DFT results

ordered ScSe0.25S0.75 [P6_3/mmc] / r²SCAN / elastic constant (C11): 162 GPa / elastic constant (C12): 68.4 GPa / elastic constant (C13): 71.2 GPa / elastic constant (C33): 171 GPa / elastic constant (C44): 84.2 GPa
ScNi2B2C [I4/mmm] / r²SCAN / elastic constant (C11): 291 GPa / elastic constant (C12): 195 GPa / elastic constant (C13): 134 GPa / elastic constant (C33): 387 GPa / elastic constant (C44): 55.2 GPa / elastic constant (C66): 159 GPa
cubic perovskite OsBaO3 / r²SCAN / elastic constant (C11): 368 GPa / elastic constant (C12): 110 GPa / elastic constant (C44): 83.7 GPa
Mg5MnSe6 [C2/m] / r²SCAN / elastic constant (C44): 44.5 GPa / elastic constant (C55): 44.5 GPa / elastic constant (C66): 45.5 GPa / elastic constant (C15): 1.4 GPa / elastic constant (C25): -1.5 GPa / elastic constant (C35): -0.1 GPa
In3Au2Ba2 [C2/m] / r²SCAN / elastic constant (C44): 18.7 GPa / elastic constant (C55): 14.7 GPa / elastic constant (C66): 22.3 GPa / elastic constant (C15): 1.4 GPa / elastic constant (C25): 1.1 GPa / elastic constant (C35): 5.0 GPa
Ta3Nb4W [P4/mmm] / r²SCAN / elastic constant (C11): 264 GPa / elastic constant (C12): 180 GPa / elastic constant (C13): 160 GPa / elastic constant (C33): 284 GPa / elastic constant (C44): 41.2 GPa / elastic constant (C66): 63.5 GPa
Pt2Mg3Sr2 [C2/m] / r²SCAN / elastic constant (C11): 69.6 GPa / elastic constant (C12): 34.4 GPa / elastic constant (C13): 30.2 GPa / elastic constant (C22): 87.7 GPa / elastic constant (C23): 45.8 GPa / elastic constant (C33): 78.8 GPa
ZrTiAg2Ge4 [P4mm] / r²SCAN / elastic constant (C11): 188 GPa / elastic constant (C12): 103 GPa / elastic constant (C13): 76.3 GPa / elastic constant (C33): 158 GPa / elastic constant (C44): 62.9 GPa / elastic constant (C66): 92.6 GPa